DFT-r2SCAN run on Mg11Cu4Zn9 [Cmmm] finished: formation enthalpy = -0.07 eV atom⁻¹
DFT-r2SCAN run on Ag5Au6Zn [Cmmm] finished: formation enthalpy = -0.09 eV atom⁻¹
DFT-PBEsol run on Hg8S6SeTe [R3m] finished: formation enthalpy = -0.18 eV atom⁻¹
DFT-HSE06 run on GeSi8C3 [P3m1] (remark: doubtful: it includes the strain energy of another functional's geometry) finished: formation enthalpy = 0.37 eV atom⁻¹
DFT-HSE06 run on TaCo2B4 [Immm] finished: formation enthalpy = -0.40 eV atom⁻¹
r2SCAN+rVV10 run on KGdTe2 [R-3m] finished: formation enthalpy = -1.64 eV atom⁻¹
DFT-r2SCAN run on Ga6Al5 [C2/m] finished: formation enthalpy = 0.10 eV atom⁻¹
DFT (LDA) run on BaPtNiAl5 [Imm2] (remark: doubtful: it includes the strain energy of another functional's geometry) finished: formation enthalpy = -0.66 eV atom⁻¹
DFT-HSE06 run on η-Hf3N2 [R-3m] finished: formation enthalpy = -1.52 eV atom⁻¹
DFT-r2SCAN run on TaV2N3 [C2/m] finished: formation enthalpy = -1.23 eV atom⁻¹
DFT-r2SCAN run on ScPtB4 [Pbam] finished: formation enthalpy = -0.48 eV atom⁻¹
r2SCAN+rVV10 run on PdInBi [Cmcm] finished: formation enthalpy = -0.32 eV atom⁻¹
PET-OMAD-S (machine-learned potential) run on Ba5Se3STe [Cm] finished: formation enthalpy = -1.97 eV atom⁻¹
PET-OMat-S (machine-learned potential) run on RuCu7 [Fm-3m] finished: formation enthalpy = 0.15 eV atom⁻¹
r2SCAN+rVV10 run on Ba2RhPt3Bi4 [P-4m2] finished: formation enthalpy = -0.63 eV atom⁻¹
RPA@r2SCAN run on V5Si [Cmmm] finished: formation enthalpy = -0.23 eV atom⁻¹